We ran r2SCAN on CdZnS2 [P-4m2] and found that its VB1–VB2 splitting is 0.00 eV.
We ran PBE0 on the Li_{Ga}–Liᵢ center in β-Ga₂O₃ [C2/m] and found that its (0/1+) charge transition level above the VBM is 1.37 eV and its (1−/0) charge transition level above the VBM is 1.39 eV.